Calculated properties

* K$_{2}$ThIrO$_{6}$ [Fm-3m]: r2SCAN volume of the unit cell (Z = 4) 595.6 Å³
* Pt$_{8}$Cu [I4/mmm]: LDA volume of the unit cell 260.3 Å³, number of formula units Z 2
* CoPtCu$_{5}$ [Cm]: PBEsol volume of the unit cell 166.0 Å³, number of formula units Z 2
* CsBa5Ti17NbSb24 [Fmm2]: r2SCAN+rVV10 volume of the unit cell (Z = 4) 4762 Å³
* Zn$_{2}$Ga$_{3}$ScO$_{8}$ [R-3m]: r2SCAN volume of the unit cell (hexagonal axes, Z = 3) 449.7 Å³
* AgZnAsO$_{4}$ [I-4]: r2SCAN volume of the unit cell (14 atoms) 203.9 Å³
* ordered SnS$_{0.4}$Se$_{0.4}$Te$_{0.2}$ [R3m]: r2SCAN volume of the unit cell (hexagonal axes) 830.8 Å³, number of atoms in the cell 30
* PbF2 [P4/nmm]: PBEsol volume of the unit cell 92.44 Å³, number of atoms in the cell 6, volume per atom 15.41 Å³
* MgCd$_{2}$Zn$_{3}$Te$_{6}$ [P3m1]: rVV10 volume of the unit cell (12 atoms) 393.8 Å³, volume per atom 32.82 Å³
* HfIn$_{2}$ [P4/mmm]: HSE06 volume of the unit cell 70.84 Å³, number of formula units Z 1
* trigonal Se [P3121]: SCAN volume of the unit cell 84.73 Å³, number of atoms in the cell 3
* K$_{3}$ZnAlO$_{4}$ [I222]: r2SCAN volume of the unit cell (Z = 2) 332.5 Å³
* Na$_{2}$SiSe$_{3}$ [C2/m]: r2SCAN volume of the unit cell (Z = 4) 690.2 Å³
* MgNiRhAl$_{5}$ [P31m]: r2SCAN volume of the unit cell (Z = 3) 359.3 Å³
* SiGe3O8 [C2]: PBE volume of the unit cell 372.6 Å³, number of atoms in the cell 24
* V2MoO8 [Cmm2]: r2SCAN volume of the unit cell 286.0 Å³, number of formula units Z 2